DFT results

- Cu8 Pt1 [I4/mmm]: PET-OMat-S (machine-learned potential) unit cell volume 221.3 Å³, number of formula units Z 2
- Cd1 F2 [P4_2/mnm]: PBEsol unit cell volume (Z = 2) 91.40 Å³, volume per atom 15.23 Å³
- C1 Rh3 Sc1 [Pm-3m]: LDA unit cell volume 65.01 Å³, number of atoms in the cell 5
- La5Zn3P3O5Br2 [R-3m]: r2SCAN+rVV10 unit cell volume (hexagonal axes, 108 atoms) 2185 Å³
- Cu1 W1 [Pmma]: BLYP unit cell volume 58.78 Å³, number of formula units Z 2
- S3 Se2 Sn3 Te1 [P3m1]: vdW-DF2 unit cell volume (Z = 1) 260.2 Å³
- Cu1 In1 Pt1 Zr1 [P4_2/mmc]: r2SCAN unit cell volume (Z = 2) 139.0 Å³
- Cu3 Fe1 Ni2 O6 [C2/m]: PBE+U unit cell volume (Z = 2) 272.6 Å³